RbRu$_4$O$_8$ (space group I4/m)
functional: r²SCAN+rVV10
volume: 11.9 Å³ per atom